Calculations on Cu4ZnFeGe2S8 [Amm2] with r2SCAN yield a highest phonon frequency of 386 cm-1, a highest longitudinal phonon frequency at gamma of 380 cm-1, a mean phonon frequency of 213 cm-1, a Debye temperature of the mean phonon frequency of 409 K, a widest phonon gap of 65 cm-1 and a zero point energy of 39.7 meV/atom.
With r2SCAN, we obtain for Sr3BiAlO6 [P2_1/c] a highest phonon frequency of 772 cm-1, a mean phonon frequency of 297 cm-1, a Debye temperature of the mean phonon frequency of 570 K, a widest phonon gap of 0 cm-1, a zero point energy of 55.2 meV/atom and an isochoric specific heat at 298 K of 0.379 J/(g K).
Calculations on Hf4Co7Ge6 [Im-3m] with r2SCAN yield a highest phonon frequency of 322 cm-1, a mean phonon frequency of 188 cm-1, a Debye temperature of the mean phonon frequency of 361 K, a widest phonon gap of 0 cm-1, a zero point energy of 35.0 meV/atom and an isochoric specific heat at 298 K of 0.252 J/(g K).
With r2SCAN+rVV10, we obtain for Ga2GeTe [I-42d] a highest phonon frequency of 299 cm-1, a highest longitudinal phonon frequency at gamma of 299 cm-1, a mean phonon frequency of 153 cm-1, a Debye temperature of the mean phonon frequency of 294 K, a widest phonon gap of 0 cm-1 and a zero point energy of 28.5 meV/atom.
With r2SCAN, we obtain for magnesium hexafluorostannate [R-3] a highest phonon frequency of 667 cm-1, a highest longitudinal phonon frequency at gamma of 667 cm-1, a mean phonon frequency of 305 cm-1, a Debye temperature of the mean phonon frequency of 584 K, a widest phonon gap of 54 cm-1 and a zero point energy of 56.7 meV/atom.
Calculations on Eu3As2S8 [R-3c] with r2SCAN+rVV10 (remark: may be too low, without LO-TO splitting) yield a highest phonon frequency of 415 cm-1.
With r2SCAN, we obtain for octalithium plumbate [R-3] a highest phonon frequency of 731 cm-1, a highest longitudinal phonon frequency at gamma of 731 cm-1, a mean phonon frequency of 388 cm-1, a Debye temperature of the mean phonon frequency of 744 K, a widest phonon gap of 17 cm-1 and a zero point energy of 72.2 meV/atom.
Calculations on barium hexafluorostannate [Fm-3m] with r2SCAN (remark: has imaginary modes) yield a highest phonon frequency of 610 cm-1 and a highest longitudinal phonon frequency at gamma of 607 cm-1.